DFT results

zinc-blende magnesium telluride, Mg vacancy by r2SCAN+rVV10 with HSE06 band edges -> zero-phonon energy for electron capture at a centre of charge -1 1.52 eV, lattice relaxation energy for electron capture by the -1 charge state 0.48 eV, ⟨ħω⟩ (e⁻ capture, initial q = -1) 25 meV, lower bound on the Huang–Rhys factor S for electron capture in charge state -1 18.9, classical nonradiative multiphonon (NMP) barrier for electron capture in charge state -1 0.57 eV, free-to-bound emission peak (radiative electron capture, initial q = -1) 1.04 eV
monoclinic K3BAs2 (space group C2/c), O replacing As by r2SCAN+rVV10 with HSE06 band edges -> zero-phonon line energy E_ZPL for capture of a hole by the defect with charge 0 1.71 eV, reorganisation energy λ for hole capture by a centre of charge 0 0.58 eV, average phonon energy ⟨ħω⟩ for hole trapping at a defect of charge 0 35 meV, classical hole capture barrier (q = 0) 0.54 eV, Eem (radiative h⁺ capture, initial charge 0) 1.13 eV, 300 K emission peak width (FWHM) for capture of a VBM hole by the 0 charge state 0.44 eV
orthorhombic InLaSrO4 (space group Pca21), Mg replacing La by r2SCAN with HSE06 band edges -> zero-phonon energy for electron capture at a centre of charge 0 3.27 eV, lattice relaxation energy for electron capture by the 0 charge state 1.29 eV, ⟨ħω⟩ (e⁻ capture, initial q = 0) 47 meV, lower bound on the Huang–Rhys factor S for electron capture in charge state 0 27.6, classical nonradiative multiphonon (NMP) barrier for electron capture in charge state 0 0.76 eV, free-to-bound emission peak (radiative electron capture, initial q = 0) 1.98 eV
rhombohedral U3CdNa4N8 (space group R-3m), U-on-Cd antisite defect by r2SCAN with HSE06 band edges (remark: Its formation energy is below zero at every Fermi level, so either the crystal takes up this defect in bulk, or a competing phase that would limit it isn't listed) -> zero-phonon energy for electron capture at a centre of charge +1 1.14 eV
cubic SnTiBa2O6 (space group Fm-3m), Sn-on-Ba antisite defect by r2SCAN with HSE06 band edges (remark: further charges may be stable) -> zero-phonon energy for electron capture at a centre of charge +2 2.79 eV, lattice relaxation energy for electron capture by the +2 charge state 1.49 eV, ⟨ħω⟩ (e⁻ capture, initial q = +2) 46 meV, lower bound on the Huang–Rhys factor S for electron capture in charge state +2 32.1, free-to-bound emission peak (radiative electron capture, initial q = +2) 1.31 eV
rhombohedral Ga3O7P (space group R3m), Mg replacing Ga by r2SCAN with HSE06 band edges (remark: further charges may be stable) -> zero-phonon energy for electron capture at a centre of charge 0 3.56 eV, lattice relaxation energy for electron capture by the 0 charge state 1.38 eV, ⟨ħω⟩ (e⁻ capture, initial q = 0) 60 meV, lower bound on the Huang–Rhys factor S for electron capture in charge state 0 22.8, classical nonradiative multiphonon (NMP) barrier for electron capture in charge state 0 0.87 eV, free-to-bound emission peak (radiative electron capture, initial q = 0) 2.18 eV
cubic Sc3YO6 (space group Ia-3), interstitial Sc by HSE06 -> zero-phonon line energy E_ZPL for capture of a hole by the defect with charge +2 4.26 eV, reorganisation energy λ for hole capture by a centre of charge +2 0.69 eV, average phonon energy ⟨ħω⟩ for hole trapping at a defect of charge +2 71 meV, lower bound on the HR factor for hole capture at charge +2 9.8, classical hole capture barrier (q = +2) 4.58 eV, Eem (radiative h⁺ capture, initial charge +2) 3.57 eV
BaGeF6 (space group R-3m), Cr on Ge's site by r2SCAN with HSE06 band edges (remark: Its formation energy is below zero at every Fermi level, so either the crystal takes up this defect in bulk, or a competing phase that would limit it isn't listed) -> zero-phonon energy for electron capture at a centre of charge 0 4.43 eV, lattice relaxation energy for electron capture by the 0 charge state 1.44 eV, ⟨ħω⟩ (e⁻ capture, initial q = 0) 65 meV, lower bound on the Huang–Rhys factor S for electron capture in charge state 0 22.0, classical nonradiative multiphonon (NMP) barrier for electron capture in charge state 0 1.55 eV, free-to-bound emission peak (radiative electron capture, initial q = 0) 2.99 eV
cubic ZnCd3Te4 (space group P-43m), interstitial Te by HSE06 -> zero-phonon energy for electron capture at a centre of charge +1 1.36 eV, lattice relaxation energy for electron capture by the +1 charge state 0.18 eV, ⟨ħω⟩ (e⁻ capture, initial q = +1) 17 meV, lower bound on the Huang–Rhys factor S for electron capture in charge state +1 10.5, classical nonradiative multiphonon (NMP) barrier for electron capture in charge state +1 1.91 eV, free-to-bound emission peak (radiative electron capture, initial q = +1) 1.18 eV
tetragonal SrLi2GeS4 (space group I-42m), S vacancy by r2SCAN with HSE06 band edges (remark: further charges may be stable) -> zero-phonon energy for electron capture at a centre of charge +1 2.13 eV, lattice relaxation energy for electron capture by the +1 charge state 0.94 eV, ⟨ħω⟩ (e⁻ capture, initial q = +1) 32 meV, lower bound on the Huang–Rhys factor S for electron capture in charge state +1 29.4, classical nonradiative multiphonon (NMP) barrier for electron capture in charge state +1 0.38 eV, free-to-bound emission peak (radiative electron capture, initial q = +1) 1.19 eV
orthorhombic calcium pyroantimonate (space group Imma), N replacing O, atomic position 4e: 0, 0.25, 0.85 by r2SCAN with HSE06 band edges -> zero-phonon energy for electron capture at a centre of charge 0 2.00 eV
triclinic La3Ba4F17 (space group P1), Ba vacancy, Wyckoff position 1a (0.04, 0.63, 0.79) by r2SCAN with HSE06 band edges (remark: further charges may be stable) -> zero-phonon energy for electron capture at a centre of charge -1 5.66 eV, lattice relaxation energy for electron capture by the -1 charge state 2.83 eV, ⟨ħω⟩ (e⁻ capture, initial q = -1) 41 meV, lower bound on the Huang–Rhys factor S for electron capture in charge state -1 69.1, classical nonradiative multiphonon (NMP) barrier for electron capture in charge state -1 0.71 eV, free-to-bound emission peak (radiative electron capture, initial q = -1) 2.84 eV